DFT results

| compound | space group | case | functional | result |
|---|---|---|---|---|
| Al1 B2 Rh5 Zr2 | No. 127 | - | r²SCAN | E_hull 48 meV atom⁻¹; atomization energy per atom 6.38 eV per atom; density of states at the Fermi energy 0.36 per eV per atom; Sommerfeld parameter γ from the bare DOS at EF 8.5 mJ/(mol K²); mass per unit volume 9.22 g/cm³ |
| Ca4 Mg5 Y1 | No. 123 | - | r²SCAN | E_hull 17 meV atom⁻¹; atomization energy per atom 2.19 eV per atom; density of states at the Fermi energy 0.75 per eV per atom; Sommerfeld parameter γ from the bare DOS at EF 17.8 mJ/(mol K²); mass per unit volume 2.01 g/cm³ |
| half-Heusler TaPtGa | - | - | r²SCAN | frequency of the lowest Γ-point optical mode (negative values denote imaginary frequencies) 172.3 cm⁻¹; average linear CTE at 300 K 5.874 ppm/K; Grüneisen γ(300 K) 1.587; Cp at 300 K 71.61 J/(mol K); S_298.15 100.92 J/(mol K) |
| A15 Zr3Au | - | - | PET-OMAD-S (machine-learned potential) | frequency of the lowest Γ-point optical mode (negative values denote imaginary frequencies) 89.37 cm⁻¹; average linear CTE at 300 K 9.099 ppm/K; Grüneisen γ(300 K) 1.626; Cp at 300 K 97.80 J/(mol K); S_298.15 157.00 J/(mol K) |
| B3 Co1 Ti1 | No. 63 | - | PBEsol+DMFT | γ 2.525 mJ/(mol K²) |
| Co3 Ni2 Pd1 Pt2 | No. 47 | -1.2% uniaxial strain along [001] | PBEsol+DMFT | γ 208.32 mJ/(mol K²) |
| chalcopyrite MgSnAs2 | - | - | r2SCAN, harmonic | ω_upper/ω_lower of the lowest phonon gap (r2SCAN, 1 if none) 1.04; zero-point energy (r2SCAN) 32.2 meV atom⁻¹; vib. entropy (298 K, r2SCAN) 137.6 J/(mol K) |
| Pb1 Te2 | No. 140 | - | r2SCAN+rVV10 | E_hull 50 meV atom⁻¹; atomization energy per atom 2.98 eV per atom; density of states at the Fermi energy 0.05 per eV per atom; Sommerfeld parameter γ from the bare DOS at EF 0.36 mJ/(mol K²); mass per unit volume 7.75 g/cm³; ΔHf (incl. SOC) -0.215 eV per atom |